- cubic Li8SO3 in Pm-3m: PET-MAD-S 1.6 (machine-learned potential) conventional cell volume 116.4 Å³, number of formula units Z 1
- orthorhombic Ga4N3As in Pmm2: PBE volume of the conventional unit cell 113.2 Å³, number of formula units Z 1
- triclinic Y12Co4H in P1: r2SCAN unit cell volume (Z = 1) 427.0 Å³, volume per atom 25.12 Å³
- Ca2MgTe3 in Immm: PBEsol unit cell volume (Z = 2) 353.5 Å³
- cubic GaIn3N4 in P-43m: PBEsol volume of the conventional unit cell 115.0 Å³, number of formula units Z 1, volume per atom 14.37 Å³
- rhombohedral CsOsF6 in R-3m: r2SCAN unit cell volume (hexagonal axes) 447.2 Å³, number of formula units Z 3
- trigonal ordered Ti2Mn3Ge0.5Si0.5 in P-3m1: PBEsol conventional cell volume 150.4 Å³, number of atoms in the cell 12, volume per atom 12.53 Å³
- tetragonal PtS: r2SCAN unit-cell volume 74.71 Å³, number of atoms in the cell 4
- trigonal YbBe2AsP in P3m1: r2SCAN cell volume (Z = 1) 81.60 Å³
- hcp Mg: PBE unit cell volume 45.57 Å³, number of atoms in the cell 2
- C11b Cr2Al in I4/mmm: optB86b-vdW volume of the conventional unit cell (Z = 2) 74.15 Å³
- monoclinic Ba2WAuO6 in C2/m: PBEsol unit cell volume (20 atoms) 298.8 Å³, volume per atom 14.94 Å³